Calculated properties

SevenNet-l3i5+D3(BJ) (machine-learned potential) gives GaCa2BaO4F (I4/mcm) a single-crystal elastic constant C44 of 58.51 GPa, a Poisson's ratio (Hill) of 0.251, a speed of sound (longitudinal, polycrystalline) of 6.005 km/s, a transverse sound velocity vt of the polycrystalline aggregate of 3.464 km/s and a Debye temperature (elastic) of 477.1 K.

PBEsol predicts that AlInS3 (Pm-3m) (remark: without LO-TO splitting) has a maximum zone-center phonon frequency (no LO-TO splitting) of 437 cm⁻¹.